First-principles data

[PBEsol] PbZrF6 (lead hexafluorozirconate) in No. 67: cell volume V = 447.5 Å³, number of atoms in the cell = 32
[PBEsol] Li6NbAsO8 in No. 3: cell volume V (16 atoms) = 142.5 Å³, volume per atom = 8.906 Å³
[r²SCAN] Na2Li2ZnTeO6 in No. 12: cell volume V (Z = 2) = 248.2 Å³, volume per atom = 10.34 Å³
[r2SCAN+D3(BJ)] C2Cl4N3P in No. 63: cell volume V = 773.5 Å³, number of atoms in the cell = 40
[PET-OMat-S (machine-learned potential)] ReAg in Pm-3m: cell volume V = 31.58 Å³, number of formula units Z = 1, volume per atom = 15.79 Å³
[r2SCAN+rVV10] Sr5As4 in Cmce: cell volume V = 1064 Å³, number of formula units Z = 4
[PBE] Cs2PbGeBr6 in No. 87: cell volume V (20 atoms) = 775.7 Å³
[r2SCAN+U] MgTiW(PO4)3 in No. 9: cell volume V = 903.6 Å³, number of formula units Z = 4, volume per atom = 12.55 Å³